{"compound": "CsMoO2F3", "space_group": "Imma, No. 74", "method": "DFT (r2SCAN)", "a-axis hole effective mass [m_0]": 1.9, "effective hole mass along the crystallographic c axis [m_0]": 28}
{"compound": "Ca3CSe", "space_group": "Cm, No. 8", "method": "DFT (r2SCAN)", "atomic volume [Å³/atom]": 27}
{"compound": "ferrous oxide (FeO)", "space_group": "C2/m, No. 12", "method": "r²SCAN+U", "⟨q_Bader⟩(Fe) [e]": 1.42, "⟨q_Bader⟩(O) [e]": -1.42}
{"compound": "ZrGeSe3S", "space_group": "Cmc21", "method": "r²SCAN+rVV10", "geometric thickness of one layer (without vdW radii) [angstrom]": 6.98, "interlayer distance in the bulk crystal [angstrom]": 7.45, "distance of closest approach between atoms of different layers [angstrom]": 3.73}
{"compound": "molybdenite (molybdenum disulphide)", "space_group": "P63/mmc, No. 194", "system": "copper replacing molybdenum (Cu_Mo)", "method": "hybrid DFT (HSE06)", "no-phonon line energy for hole trapping by the defect in charge state -2 [eV]": 1.11, "Franck–Condon shift for hole capture at charge -2 [eV]": 0.04, "vertical emission energy for radiative hole capture by the -2 state [eV]": 1.07, "free-to-bound emission linewidth at 300 K (hole capture in charge state -2) [eV]": 0.11}
{"compound": "Nb12Rh3Ir", "space_group": "Pmmm", "method": "DFT (r2SCAN)", "shear modulus G [GPa]": 98.3, "E [GPa]": 257, "negative ratio of transverse to axial strain": 0.30, "density ρ [g cm⁻³]": 9.83, "incompressibility K [GPa]": 218, "universal elastic anisotropy (A_U)": 0.59}
{"compound": "ZnMnCr4S8", "space_group": "F-43m, No. 216", "method": "DFT (r2SCAN)", "atomic volume [Å³/atom]": 18}
{"compound": "ScHf4Zr3N8", "space_group": "R-3m", "method": "DFT (r2SCAN)", "R at λ = 450 nm [%]": 78, "R at λ = 550 nm [%]": 91, "R at λ = 633 nm [%]": 94, "R at λ = 650 nm [%]": 94}
{"compound": "15R-zinc sulphide", "system": "antisite sulfur on the zinc sublattice (S_Zn), site at 0 0 0, multiplicity 3, Wyckoff letter a", "method": "r²SCAN with HSE06 band edges", "(+2/+1) CTL above the VBM [eV]": 0.11, "(+2/+1) CTL below the CBM [eV]": 3.31, "(+1/0) CTL above the VBM [eV]": 0.71, "(+1/0) CTL below the CBM [eV]": 2.71, "(0/−1) CTL above the VBM [eV]": 2.00, "(0/−1) CTL below the CBM [eV]": 1.42}
{"compound": "Tl2BaNbBr8", "space_group": "P2/m, No. 10", "method": "r²SCAN+rVV10", "energy above the ground-state hull [meV/atom]": 93, "energy of cohesion [eV/atom]": 3.45, "density ρ [g cm⁻³]": 5.00, "DFT+SOC formation energy [eV/atom]": -1.295}
{"compound": "ZnF2(110) on top of BaS3(100)", "method": "r²SCAN+rVV10", "separation work [J m-2]": 1.10, "shortest interatomic distance across the interface [angstrom]": 2.35, "interface dipole Δ [eV]": 0.927}
{"compound": "Sr2Ag2NiO2Se2", "space_group": "I4/mmm, No. 139", "system": "neutral silver vacancy (V_Ag), periodic cell with 36 atoms", "method": "BEEF-vdW", "remark": "doubtful", "total magnetization of the cell [μB]": 1.893, "largest atomic spin magnetic moment [μB]": 0.404}